{"compound": "CdNaKO2", "space_group": "No. 15", "method": "r2SCAN", "rms displacement of K along the a axis at 298 K [angstrom]": 0.193, "√⟨u_b²⟩ of K at 298 K [angstrom]": 0.188, "rms displacement of K along c at 298 K [angstrom]": 0.154, "rms displacement of Na along the a axis at 298 K [angstrom]": 0.113, "√⟨u_b²⟩ of Na at 298 K [angstrom]": 0.138, "rms displacement of Na along c at 298 K [angstrom]": 0.121}
{"compound": "Al5PtY", "space_group": "No. 123", "method": "r2SCAN", "plasma frequency [eV]": 5.16, "root mean square (RMS) electron velocity on the Fermi surface [×10⁵ m/s]": 8.10, "resistivity–mean free path product (ρλ) [×10⁻¹⁶ Ω m²]": 15.7, "plasma frequency along the direction where it is lowest [eV]": 3.71, "max. plasma freq. [eV]": 5.75, "ρλ along the most favorable axis [×10⁻¹⁶ Ω m²]": 12.9}
{"compound": "C7H6NNaO3S2(012) surface", "space_group": "No. 19", "system": "top layer H, then H, H and NaHOS, from the bulk band edges", "method": "HSE06", "surface ionization potential [eV]": 6.25}
{"compound": "MoVSrO6", "space_group": "No. 1", "system": "at T = 300 K", "method": "r2SCAN+U", "lattice thermal conductivity (κl) along [100] [W/m-K]": 3.8, "b-direction phonon thermal conductivity kph [W/m-K]": 3.6, "c-axis lattice thermal conductivity [W/m-K]": 1.9}
{"compound": "ReI3 (rhenium triiodide)", "space_group": "No. 11", "system": "Te_I, 4f (0.15, 0.59, 0.98), μi fixed by equilibrium with the decomposition products", "method": "r2SCAN+rVV10 with HSE06 band edges", "formation energy at the VBM for charge state +1 [eV]": 1.11, "formation energy at the VBM for charge state 0 [eV]": 1.22, "formation energy at the VBM for charge state -1 [eV]": 2.23}
{"compound": "Li4Pt2Ba", "space_group": "No. 139", "method": "vdW-DF-cx", "N(E) within ~0.2 eV of EF [states/eV per atom]": 0.505}
{"compound": "LiFeSe2O6", "space_group": "No. 122", "method": "r2SCAN+U", "single-crystal elastic constant C11 [GPa]": 116, "single-crystal elastic constant C12 [GPa]": 20.7, "single-crystal elastic constant C13 [GPa]": 17.0, "single-crystal elastic constant C33 [GPa]": 76.2, "single-crystal elastic constant C44 [GPa]": 23.1, "single-crystal elastic constant C66 [GPa]": 10.3}
{"compound": "TaNi6Si4", "space_group": "P-6m2", "method": "PBEsol", "N(E) within ~0.4 eV of EF [states/eV per atom]": 0.469, "Hill-averaged shear modulus GH [GPa]": 85.16, "Young's modulus (Voigt–Reuss–Hill average) [GPa]": 226.2, "stiffness matrix element C11 [GPa]": 310.1, "stiffness matrix element C12 [GPa]": 171.7, "stiffness matrix element C13 [GPa]": 168.4}